Calculated properties

[r²SCAN] Mg2LaNi9 (R-3m), neutral Mg vacancy defect, 36 atoms/cell: D(E) averaged from about 0.4 eV below to about 0.4 eV above EF = 0.931 states/eV per atom, spin polarization P close to the Fermi level = -49.17 %, net spin magnetisation per cell = 10.18 μB, largest on-site spin moment = 0.496 μB
[r2SCAN + SOC] Sc2TeS2 (Immm), p-type transport (remark: The undoped crystal's own electrons and holes change the coefficient by 10 μV/K or more up to 10¹⁸ per cm³ at 900 K, and the second set's often at heavier doping and lower temperature too. Those values hang on the gap, and on giving electrons and holes the same relaxation time. r2SCAN usually makes a gap too narrow. HSE06 gives these bands a gap of 1.43 eV): maximum power factor divided by relaxation time at 300 K with a Seebeck coefficient magnitude of at least 100 μV/K = 3.2 ×10¹⁰ W/(m K² s), maximum power factor divided by relaxation time at 600 K with a Seebeck coefficient magnitude of at least 100 μV/K = 16 ×10¹⁰ W/(m K² s)
[r²SCAN] ThCr2Si2-type BaPd2As2(102) surface: work function = 3.82 eV
[r²SCAN] Ru2Si on Ga2AsSb(001): specific interfacial energy = 0.71 J m-2
[r2SCAN + SOC] FeCoIrGa (F-43m): orbital moment per Fe atom (M ∥ a) = 0.071 μB, orbital moment per Co atom (M ∥ a) = 0.019 μB, orbital moment per Ir atom (M ∥ a) = 0.019 μB
[PBEsol] RuP (C2/m): bulk modulus B0 = 225 GPa
[HSE06] rutile SnO2, pair made of an O vacancy defect and a Nb-for-Sn substitution: total magnetic moment in charge state +3 = 0 μB, total magnetic moment in charge state +1 = 0 μB
[r2SCAN+rVV10] Ag2GaAlSe4 (I-4): stiffness matrix element C11 = 80.3 GPa, stiffness matrix element C12 = 54.6 GPa, stiffness matrix element C13 = 52.6 GPa, stiffness matrix element C33 = 66.3 GPa, stiffness matrix element C44 = 15.4 GPa, stiffness matrix element C66 = 26.1 GPa
[r2SCAN + SOC] YCuOSe (P4/nmm): thermoelectric power of the undoped crystal at 900 K with density-of-states scattering = -947 uV/K
[r²SCAN] YNb3S6 (P63/mcm): electron density-of-states effective mass = 1.1 m0, conduction band effective density of states Nc at 300 K = 2.8e+19 cm^-3, E_CB2 − E_CB1 = 0.45 eV, effective mass of holes = 0.52 m0, valence-band density-of-states effective mass = 0.52 m0, hole effective density of states (Nv) at 300 K = 9.3e+18 cm^-3
[r2SCAN+U] Ag2CoGaF7 (Imma): density ρ = 5.47 g/cm³
[r²SCAN] GaxRu1−xP (x = 0.733) (F-43m), substitutionally disordered alloy: E_f = -0.36 eV atom⁻¹
[r²SCAN] EuReH9 (P63/mmc): electron density-of-states effective mass = 0.76 m0, conduction band effective density of states Nc at 300 K = 1.7e+19 cm^-3, splitting between the lowest CB and the next like-spin CB = 0.91 eV, opposite-spin CB edge relative to the overall CB minimum = 0.29 eV, effective mass of holes = 19 m0, valence-band density-of-states effective mass = 9.6 m0
[r2SCAN+rVV10] Re(10-11)/MgO(100) stack (remark: this method failed a lab check: work of separation): work of separation = 1.32 J m-2
[N12-SX] B4NPAs2 (P-4m2): computed smallest direct gap = 1.272 eV, median optical transition energy E_med = 7.343 eV
[HSE06] PdCo3SiGe3 (Cm), -2.4% biaxial strain in the (100) plane: V/N = 13.0 Å³ per atom